Simulation summary

According to HSE06, a substitutionally disordered alloy of RuSi$_{0.75}$Ge$_{0.25}$ (No. 198) has a gaps to the conduction edge at other points (near k = (0.3, 0.22, 0)) of 0.70 eV and a gaps to the conduction edge at other points (near k = (0.33, 0.1, 0)) of 0.72 eV. At the HSE06 level, a substitutionally disordered alloy of Mo$_{0.629}$W$_{0.371}$Se$_2$ (No. 160) shows a gaps to the conduction edge at other points (near k = (0.33, 0.33, 0.25)) of 1.56 eV. At the HSE06 level, a substitutionally disordered alloy of Ba$_{0.733}$Sr$_{0.267}$S$_3$ (No. 113) shows a gaps to the conduction edge at other points (near k = (0, 0, 0.13)) of 2.51 eV. At the HSE06 level, a substitutionally disordered alloy of MgW$_{0.5}$Mo$_{0.5}$O$_4$ (No. 13) shows a gaps to the conduction edge at other points (near k = (0, 0.34, 0)) of 4.27 eV, a gaps to the conduction edge at other points (near k = (0.5, 0.44, 0)) of 4.44 eV, a gaps to the conduction edge at other points (near k = (0.26, 0.36, −0.25)) of 4.44 eV, a gaps to the conduction edge at other points (near k = (0.4, 0.29, 0.11)) of 4.48 eV and a gaps to the conduction edge at other points (Γ) of 4.54 eV. At the HSE06 level, a substitutionally disordered alloy of LaLu$_{0.25}$Rh$_{0.75}$O$_3$ (No. 62) shows a gaps to the conduction edge at other points (near k = (0.38, 0, 0.35)) of 2.48 eV and a gaps to the conduction edge at other points (zone-boundary point k = (0.5, 0, 0.5)) of 2.49 eV.